Calculated properties

Formula; Space group; Functional; Result
WO2(SeO4); No. 14; HSE06+D3; "unit-cell volume 448.0 Å³; number of formula units Z 4"
Hf3VC4; Pm-3m; PBEsol; unit-cell volume (Z = 1) 92.33 Å³
LiAgAl2S4; No. 82; PBEsol; "unit cell volume 321.7 Å³; number of atoms in the cell 16; volume per atom 20.10 Å³"
Cd3S2Te; No. 12; PBEsol; "unit cell volume 534.8 Å³; number of formula units Z 4"
Ta2Ag; No. 129; HISS+SOC; "conventional cell volume 106.1 Å³; number of formula units Z 2"
RbPbIO6; No. 182; r²SCAN+rVV10; "cell volume V 315.9 Å³; number of formula units Z 2; volume per atom 17.55 Å³"
Cs2MgSn3Se8; No. 19; r²SCAN+rVV10; conventional cell volume (56 atoms) 1860 Å³
AsS2; C2/m; CHGNet 0.3.0+D3(BJ) (machine-learned potential); "cell volume 509.5 Å³; number of formula units Z 8"